First-principles data

Formula & Symmetry & Case & Method & Result \\
\hline
chalcopyrite AlAgTe$_2$ & - & temperature: 300 & r2SCAN+rVV10 & κ$_{ph}$ ∥ c (300 K, BTE, r2SCAN) 1.43 W m⁻¹ K⁻¹ \\
Al$_3$Cu$_2$Rh & #123 & Ge$_{Al}$ defect (next to 6 Al, 4 Cu and 4 Rh), sublattice concentration 1/12 & HSE06 & substitution energy 1.5 eV \\